Calculated properties

Within r²SCAN+rVV10 shifted to the HSE06 gap, C14H11N3O2S (P-1) is found to have an onset of direct absorption at 1 per μm of 2.79 eV, a calculated onset above band gap of 0.03 eV, an onset of direct absorption at 10 per μm of 3.57 eV, a direct absorption at 589 nm of 0.00 per μm and an efficiency of an ideal solar cell 0.5 μm thick by direct absorption of 6.3 %.
MoGaSi2 (P42/mnm) was studied in r2SCAN, where its calculated band gap equals 0.16 eV.
Y2SbTeCl (R3m) was studied in r²SCAN+rVV10, where its bulk modulus equals 33 GPa.
Within r²SCAN+U, Mn2O8V3 (C2/m) is found to have an elastic constant (C46) of -19.2 GPa.
orthorhombic EuNbO3 was studied in r2SCAN, where its electrons per atom (filled shells, O 2p) equals 4.9 and its band centre from the Fermi level (filled shells, O 2p) equals -6.28 eV.
Within r2SCAN, Pb2ZnF6 (P42/ncm) is found to have an electron mass (in the ab plane) of 0.77 m_e and an electron mass (along c) of 0.81 m_e.
PaZrBr5 (P21/m) was studied in r²SCAN+rVV10, where its states at Fermi level with spin-orbit coupling equals 0.14 per eV per atom.
Within r²SCAN+U, Bi2CoO6Sn (P21/c) is found to have a mean spins with what they induce (Co) of 3 μB.
Sc2ZnCdSn2 (Amm2) was studied in optPBE-vdW (remark: doubtful: the cell and its end members may not have kept one structure), where its energy of mixing from ScZnSn and ScCdSn in the P63/mmc structure equals 16.07 meV/atom.
Ti2Ir (I4/mcm) (on the lattice of Zr2Ir) was studied in PBEsol, where its density of states within about 0.2 eV of the Fermi level equals 1.317 states/eV per atom.
Mg2BiSe (R-3m) was studied in r2SCAN, where its absorption of a small sphere in water (400 to 700 nm) equals 24 μm²/μm³ and its absorption of a small sphere in water (700 to 1350 nm) equals 8.5 μm²/μm³.
Within r2SCAN, C5Si4Ti (Imm2) is found to have a lowest optical phonon at the zone centre (negative if imaginary) of 184.5 cm⁻¹, a mean lattice thermal conductivity at 300 K of 128.5 W/(m K) and a mean lattice thermal conductivity at 300 K with a single isotope of each element of 142.4 W/(m K).